Computed values

compound; space group; functional; result
HfTiO4; P-4m2, #115; LDA; volume of the conventional unit cell (6 atoms) 59.81 Å³
Cs2Pb2Cl3Br3; Pmmm, #47; PET-MAD-S 1.6 (machine-learned potential); "volume of the conventional unit cell 391.9 Å³; number of formula units Z 1"
Pd5InSb; P4/mmm, #123; PET-OMat-S (machine-learned potential); "volume of the conventional unit cell 124.4 Å³; number of atoms in the cell 7"
tetragonal scheelite BiVO4; I4_1/a, #88; r²SCAN+D3(BJ)-ATM; "volume of the conventional unit cell (24 atoms) 302.6 Å³; volume per atom 12.61 Å³"
ScCuZn2; Fm-3m, #225; r²SCAN; "volume of the conventional unit cell 238.1 Å³; number of formula units Z 4"
V5O4(PO4)2; P-1; r²SCAN; "volume of the conventional unit cell 194.8 Å³; number of atoms in the cell 19; volume per atom 10.25 Å³"
Hg3Se2Br2; C2/m, #12; r²SCANh; "volume of the conventional unit cell 1689 Å³; number of atoms in the cell 56"
zinc-blende GaP; F-43m; GGA-PBEsol; "volume of the conventional unit cell 160.6 Å³; number of atoms in the cell 8"
FeCo4Ni4; I4/mmm, #139; r²SCAN; "volume of the conventional unit cell 193.1 Å³; number of formula units Z 2"
Zn2AlTe4; P-42m, #111; r²SCAN+rVV10; "volume of the conventional unit cell 207.6 Å³; number of atoms in the cell 7"
GeSnO3; Pm-3m, #221; rSCAN; "volume of the conventional unit cell 64.51 Å³; number of atoms in the cell 5"
wurtzite-derived ZnSiN2; -; LDA; "volume of the conventional unit cell 159.7 Å³; number of atoms in the cell 16"
CuAu-I GaAlAs2; -; LDA; "volume of the conventional unit cell 89.43 Å³; number of formula units Z 1"
TaPtPd4; P2/m, #10; MACE-MPA-0 (machine-learned potential); "volume of the conventional unit cell 93.76 Å³; number of formula units Z 1"
HfSnGe2O8; Cmm2, #35; r²SCAN; "volume of the conventional unit cell 259.0 Å³; number of atoms in the cell 24"
Sr5MgS6; C2/m, #12; GGA-PBEsol; volume of the conventional unit cell (Z = 2) 602.4 Å³
K2GaSb2; Pnma, #62; r²SCAN+rVV10; "volume of the conventional unit cell 1406 Å³; number of atoms in the cell 40; volume per atom 35.16 Å³"
R-Nb2O5; C2/m; HISS; "volume of the conventional unit cell (Z = 2) 191.9 Å³; volume per atom 13.71 Å³"
ZnAlON; P4_1, #76; r²SCAN; volume of the conventional unit cell (Z = 4) 185.3 Å³
Rb2LiAlF6; Fm-3m, #225; GGA-PBEsol; "volume of the conventional unit cell 525.1 Å³; number of formula units Z 4"
Sr2HoMn3O7; Pmmm, #47; PBE+U; volume of the conventional unit cell (Z = 1) 179.3 Å³
LiBiO2; Ibam, #72; r²SCAN; volume of the conventional unit cell (32 atoms) 459.2 Å³
NbMo2Mn6Si3; C2/m, #12; HISS; volume of the conventional unit cell (Z = 2) 282.2 Å³
Mn6Fe6Ga2AsP; I-42m, #121; SevenNet-l3i5 (machine-learned potential); "volume of the conventional unit cell 383.4 Å³; number of formula units Z 2"